First-principles data

Q: What does r2SCAN meta-GGA give for SrRhPt$_{2}$Ga$_{4}$ (space group R$\bar{3}$m)?
A: The E$_{form}$ is -0.72 eV per atom.

Q: What does SCAN+rVV10 give for Sr$_{2}$TeI$_{2}$ (space group R$\bar{3}$m)?
A: The E$_{form}$ is -2.07 eV per atom.